CuBSeS [I212121], holes; r2SCAN + spin-orbit coupling; 600 K Seebeck coefficient when doped to 1e+18 carriers per cubic centimeter: 705 uV/K; 600 K Seebeck coefficient when doped to 1e+19 carriers per cubic centimeter: 508 uV/K; 600 K Seebeck coefficient when doped to 1e+20 carriers per cubic centimeter: 320 uV/K; 600 K Seebeck coefficient when doped to 1e+21 carriers per cubic centimeter: 160 uV/K
Bi2Cu2O2SeS [P4mm], holes; r2SCAN + spin-orbit coupling (remark: The undoped crystal's own electrons and holes change the coefficient by 10 μV/K or more up to 10¹⁸ per cm³ at 300 K, up to 10¹⁹ at 600 K and up to 10²⁰ at 900 K, and the second set's often at heavier doping and lower temperature too. Those values, of which some even have their sign reversed, hang on the gap, and on giving electrons and holes the same relaxation time. r2SCAN usually makes a gap too narrow. HSE06 gives these bands a gap of 0.82 eV); 600 K Seebeck coefficient when doped to 1e+18 carriers per cubic centimeter: -129 uV/K; 600 K Seebeck coefficient when doped to 1e+19 carriers per cubic centimeter: 213 uV/K; 600 K Seebeck coefficient when doped to 1e+20 carriers per cubic centimeter: 346 uV/K; 600 K Seebeck coefficient when doped to 1e+21 carriers per cubic centimeter: 169 uV/K
cesium terbium sulfide (CsTbS₂) [No. 166], holes; r2SCAN + spin-orbit coupling; 600 K Seebeck coefficient when doped to 1e+18 carriers per cubic centimeter: 668 uV/K; 600 K Seebeck coefficient when doped to 1e+19 carriers per cubic centimeter: 471 uV/K; 600 K Seebeck coefficient when doped to 1e+20 carriers per cubic centimeter: 283 uV/K; 600 K Seebeck coefficient when doped to 1e+21 carriers per cubic centimeter: 142 uV/K
BaCa₂(CO₃)₂F₂ [No. 63], holes; r2SCAN + spin-orbit coupling; 600 K Seebeck coefficient when doped to 1e+18 carriers per cubic centimeter: 790 uV/K; 600 K Seebeck coefficient when doped to 1e+19 carriers per cubic centimeter: 591 uV/K; 600 K Seebeck coefficient when doped to 1e+20 carriers per cubic centimeter: 393 uV/K; 600 K Seebeck coefficient when doped to 1e+21 carriers per cubic centimeter: 197 uV/K
TaNiTe5 [Cmcm], holes; HSE06 + spin-orbit coupling; 600 K Seebeck coefficient when doped to 1e+18 carriers per cubic centimeter: -2 uV/K; 600 K Seebeck coefficient when doped to 1e+19 carriers per cubic centimeter: -2 uV/K; 600 K Seebeck coefficient when doped to 1e+20 carriers per cubic centimeter: -2 uV/K; 600 K Seebeck coefficient when doped to 1e+21 carriers per cubic centimeter: -4 uV/K
ScB₃O₆ [No. 5], holes; r2SCAN + spin-orbit coupling; 600 K Seebeck coefficient when doped to 1e+18 carriers per cubic centimeter: 698 uV/K; 600 K Seebeck coefficient when doped to 1e+19 carriers per cubic centimeter: 499 uV/K; 600 K Seebeck coefficient when doped to 1e+20 carriers per cubic centimeter: 303 uV/K; 600 K Seebeck coefficient when doped to 1e+21 carriers per cubic centimeter: 122 uV/K
ZnIn₂SeS₃ [No. 10], holes; HSE06 + spin-orbit coupling; 600 K Seebeck coefficient when doped to 1e+18 carriers per cubic centimeter: 601 uV/K; 600 K Seebeck coefficient when doped to 1e+19 carriers per cubic centimeter: 404 uV/K; 600 K Seebeck coefficient when doped to 1e+20 carriers per cubic centimeter: 220 uV/K; 600 K Seebeck coefficient when doped to 1e+21 carriers per cubic centimeter: 98 uV/K
HgCd2O3 [R-3m], electrons; HSE06 + spin-orbit coupling; 600 K Seebeck coefficient when doped to 1e+18 carriers per cubic centimeter: -394 uV/K; 600 K Seebeck coefficient when doped to 1e+19 carriers per cubic centimeter: -205 uV/K; 600 K Seebeck coefficient when doped to 1e+20 carriers per cubic centimeter: -67 uV/K
RbSbO₂ [No. 15], conduction electrons; HSE06 + spin-orbit coupling; 600 K Seebeck coefficient when doped to 1e+18 carriers per cubic centimeter: -582 uV/K; 600 K Seebeck coefficient when doped to 1e+19 carriers per cubic centimeter: -384 uV/K; 600 K Seebeck coefficient when doped to 1e+20 carriers per cubic centimeter: -194 uV/K; 600 K Seebeck coefficient when doped to 1e+21 carriers per cubic centimeter: -60 uV/K
Hg₂P₃Cl [No. 15], holes; r2SCAN + spin-orbit coupling; 600 K Seebeck coefficient when doped to 1e+18 carriers per cubic centimeter: 602 uV/K; 600 K Seebeck coefficient when doped to 1e+19 carriers per cubic centimeter: 405 uV/K; 600 K Seebeck coefficient when doped to 1e+20 carriers per cubic centimeter: 217 uV/K; 600 K Seebeck coefficient when doped to 1e+21 carriers per cubic centimeter: 86 uV/K
MgBeSi₂As₄ [No. 82], holes; HSE06 + spin-orbit coupling; 600 K Seebeck coefficient when doped to 1e+18 carriers per cubic centimeter: 605 uV/K; 600 K Seebeck coefficient when doped to 1e+19 carriers per cubic centimeter: 409 uV/K; 600 K Seebeck coefficient when doped to 1e+20 carriers per cubic centimeter: 226 uV/K; 600 K Seebeck coefficient when doped to 1e+21 carriers per cubic centimeter: 98 uV/K
Ba-Sr-Sn compound BaSrSn [No. 62], conduction electrons; r2SCAN + spin-orbit coupling (remark: The undoped crystal's own electrons and holes change the coefficient by 10 μV/K or more up to 10¹⁹ per cm³ at 600 K and up to 10²⁰ at 900 K, and the second set's often at heavier doping and lower temperature too. Those values hang on the gap, and on giving electrons and holes the same relaxation time. r2SCAN usually makes a gap too narrow. HSE06 gives these bands a gap of 0.33 eV); 600 K Seebeck coefficient when doped to 1e+18 carriers per cubic centimeter: -148 uV/K; 600 K Seebeck coefficient when doped to 1e+19 carriers per cubic centimeter: -307 uV/K; 600 K Seebeck coefficient when doped to 1e+20 carriers per cubic centimeter: -172 uV/K; 600 K Seebeck coefficient when doped to 1e+21 carriers per cubic centimeter: -72 uV/K
Mg₂GaSbN₄ [No. 31], conduction electrons; HSE06 + spin-orbit coupling; 600 K Seebeck coefficient when doped to 1e+18 carriers per cubic centimeter: -387 uV/K; 600 K Seebeck coefficient when doped to 1e+19 carriers per cubic centimeter: -198 uV/K; 600 K Seebeck coefficient when doped to 1e+20 carriers per cubic centimeter: -64 uV/K
SrCuNb₂O₆F [No. 119], conduction electrons; HSE06 + spin-orbit coupling; 600 K Seebeck coefficient when doped to 1e+18 carriers per cubic centimeter: -606 uV/K; 600 K Seebeck coefficient when doped to 1e+19 carriers per cubic centimeter: -408 uV/K; 600 K Seebeck coefficient when doped to 1e+20 carriers per cubic centimeter: -211 uV/K; 600 K Seebeck coefficient when doped to 1e+21 carriers per cubic centimeter: -46 uV/K
Sr3Zr2O7 [I4/mmm], electrons; r2SCAN + spin-orbit coupling; 600 K Seebeck coefficient when doped to 1e+18 carriers per cubic centimeter: -558 uV/K; 600 K Seebeck coefficient when doped to 1e+19 carriers per cubic centimeter: -360 uV/K; 600 K Seebeck coefficient when doped to 1e+20 carriers per cubic centimeter: -171 uV/K; 600 K Seebeck coefficient when doped to 1e+21 carriers per cubic centimeter: -44 uV/K
sodium bifluoride [No. 140], conduction electrons; r2SCAN + spin-orbit coupling; 600 K Seebeck coefficient when doped to 1e+18 carriers per cubic centimeter: -510 uV/K; 600 K Seebeck coefficient when doped to 1e+19 carriers per cubic centimeter: -314 uV/K; 600 K Seebeck coefficient when doped to 1e+20 carriers per cubic centimeter: -136 uV/K